Compound; Symmetry; Case; Theory; Remark; Result; experiment
CuGa₃O₆; #8; -; DFT-r2SCAN; -; magnetic moment 0.0 μB/atom; -
γ-Ag₃SI; -; -; DFT-r2SCAN; -; "electrons per atom (filled shells, Ag 4d) 9.9; band centre from the valence band top (filled shells, Ag 4d) -3.30 eV; electrons per atom (filled shells, S 3p) 4.9; band centre from the valence band top (filled shells, S 3p) -2.96 eV; electrons per atom (filled shells, I 5p) 5.5; band centre from the valence band top (filled shells, I 5p) -2.47 eV"; -
InAl₃P₃N; #156; -; r2SCAN50; -; theoretical band gap 2.4 eV; -
AuAl7W12O48; P1; -; DFT-r2SCAN; -; formation energy -2.4 eV/atom; -
hexagonal VSi₂; -; -; vdW-DF3-opt2; -; formation energy -0.5 eV/atom; formation enthalpy = -30 kcal/mol (298 K)
Ca₂LaTaN₄; #31; -; DFT-r2SCAN; -; hydrostatic bulk modulus 83.3 GPa; -
YLa₃O; #221; -; DFT-r2SCAN; -; volume 28 Å³/atom; -
YMgFe; #12; -; DFT-r2SCAN; -; "Curie temperature 761 K; mean field temperature 1120 K; Curie Weiss temperature 1120 K; magnon bandwidth 459 meV"; -
CrZr₃Se₈; #166; -; r2SCAN+rVV10; -; "shear modulus 12.6 GPa; Young's modulus 33.7 GPa; Poisson ratio 0.34; density 5.31 g/cm³; hydrostatic bulk modulus 30.2 GPa; universal anisotropy index 9.9"; -
Sr2AgAu3In4; P-4m2; -; DFT-r2SCAN; -; theoretical band gap 0.0 eV; -
YRuCu; Imma; -; DFT-r2SCAN; -; "colour CIELAB (L*) 82; colour CIELAB (a*) -2; colour CIELAB (b*) 5; colour CIELAB (C*) 6"; -
BaYAgSe₃(130) surface; #63; Ag termination above BaSe; r2SCAN+rVV10; -; surface energy 0.6 J/m2; -
2H-MoS₂; -; S-site Te (TeS), in the growth that favours it most; r2SCAN+rVV10 with HSE06 band edges; -; formation energy with Fermi level in mid gap 0.22 eV; -
Li2RaGeSe4; I-42m; -0.8% uniaxial strain along [100]; DFT-PBEsol; -; electron effective mass 0.39 m_e; -
Y₃CuGe₂; #62; -; DFT-r2SCAN; -; states at the Fermi level 0.54 per eV per atom; -
ZnV₂O₄; #88; -; DFT-HSE06; -; "electronic permittivity 4.55; refractive index 2.13; birefringence 0.057; reflectance below the gap 0.131; electronic polarisability 9.62 Å³ per formula unit"; -
AgSe; #87; -1.2% uniaxial strain along [001]; DFT-r2SCAN; -; mean transverse strain 0.445 %; -
Ba₂CaLaSe₄; #10; -; r2SCAN+rVV10; -; "shear modulus 29.5 GPa; Young's modulus 74.3 GPa; Poisson ratio 0.26; density 5.15 g/cm³; hydrostatic bulk modulus 51.5 GPa; universal anisotropy index 1.4"; -
CuB₀.₅In₀.₅S₂; #122; disordered solid solution; DFT-r2SCAN; -; "mixing energy 69.8 meV/atom; interaction parameter 1.116 eV per shared site; density 4.54 g/cm³; volume above Vegard's law 0.1 %"; -
BaAu2GeS4; C2221; (010) surface, ending in Ba over 2 S; DFT-r2SCAN; -; outer atoms move out from slab middle (Ba) -0.59 Å; -
BaMgF₄; #36; Mg-site Fe (FeMg); r2SCAN with HSE06 band edges; -; "transition level below conduction band (+3/+2) 8.84 eV; transition level below conduction band (+2/+1) 8.15 eV; transition level above valence band (+1/0) 4.94 eV; transition level below conduction band (+1/0) 4.37 eV"; -
BaLaNbO₅; #14; -; DFT-r2SCAN; -; theoretical band gap 2.9 eV; -
LaAl(001) surface; #63; a half-occupied layer of Al termination above La₂Al; DFT-r2SCAN; -; tensile surface stress averaged over directions 0.7 N/m; -
Nb₀.₇Ba₀.₃O₂.₀₅/Ge stack; -; -; dielectric-dependent PBE0; "a learned potential made the glass; this method failed its lab check"; theoretical insulator gap 5.666 eV; -